At the r2SCAN with spin–orbit coupling level, conduction electrons in Ba2AlTaO6 (#225) shows a largest ratio of power factor to scattering time at room temperature of 15 ×10¹⁰ W/(m K² s), a largest ratio of power factor to scattering time at 600 K of 42 ×10¹⁰ W/(m K² s) and a largest ratio of power factor to scattering time at 900 K of 62 ×10¹⁰ W/(m K² s).
At the HSE06 with spin–orbit coupling level, hole transport in ε-InSe (#187) shows a largest ratio of power factor to scattering time at room temperature of 5.4 ×10¹⁰ W/(m K² s).
At the r2SCAN with spin–orbit coupling level, electrons in KNaMg2Si4O10F2 (C2/m) shows a largest ratio of power factor to scattering time at room temperature of 2.9 ×10¹⁰ W/(m K² s), a largest ratio of power factor to scattering time at 600 K of 8.1 ×10¹⁰ W/(m K² s) and a largest ratio of power factor to scattering time at 900 K of 14 ×10¹⁰ W/(m K² s).
According to HSE06 with spin–orbit coupling, conduction electrons in smirnite (Bi2O2(TeO3)) has a largest ratio of power factor to scattering time at room temperature of 4.4 ×10¹⁰ W/(m K² s), a largest ratio of power factor to scattering time at 600 K of 9.3 ×10¹⁰ W/(m K² s) and a largest ratio of power factor to scattering time at 900 K of 13 ×10¹⁰ W/(m K² s).
At the HSE06 with spin–orbit coupling level, conduction electrons in TeSe2 (#166) shows a largest ratio of power factor to scattering time at room temperature of 3.3 ×10¹⁰ W/(m K² s), a largest ratio of power factor to scattering time at 600 K of 11 ×10¹⁰ W/(m K² s) and a largest ratio of power factor to scattering time at 900 K of 20 ×10¹⁰ W/(m K² s).
According to HSE06 with spin–orbit coupling, conduction electrons in Cd2GeSiAs4 (#82) has a largest ratio of power factor to scattering time at room temperature of 3.6 ×10¹⁰ W/(m K² s), a largest ratio of power factor to scattering time at 600 K of 13 ×10¹⁰ W/(m K² s) and a largest ratio of power factor to scattering time at 900 K of 27 ×10¹⁰ W/(m K² s).
According to HSE06 with spin–orbit coupling, hole transport in BaLaAuSeS2 (#63) has a largest ratio of power factor to scattering time at room temperature of 9.1 ×10¹⁰ W/(m K² s), a largest ratio of power factor to scattering time at 600 K of 20 ×10¹⁰ W/(m K² s) and a largest ratio of power factor to scattering time at 900 K of 28 ×10¹⁰ W/(m K² s).
At the HSE06 with spin–orbit coupling level, hole transport in Na3Sn2ClF6 (#167) shows a largest ratio of power factor to scattering time at room temperature of 28 ×10¹⁰ W/(m K² s), a largest ratio of power factor to scattering time at 600 K of 50 ×10¹⁰ W/(m K² s) and a largest ratio of power factor to scattering time at 900 K of 61 ×10¹⁰ W/(m K² s).